HgZn₃Te₄(010) slab [Pmn2₁, no. 31], top layer Zn₂Te₂, then Te / r²SCAN+rVV10 / outer atoms move out from slab middle (Zn) -0.65 Å / outer atoms move out from slab middle (Te) 0.21 Å
Ti₃Al₇ [P-1, no. 2], neutral aluminum on the titanium site (AlTi) (next to 10 Al and 2 Ti), periodic cell with 30 atoms / HSE06 / density of states within about 0.4 eV of the Fermi level 0.341 states/eV per atom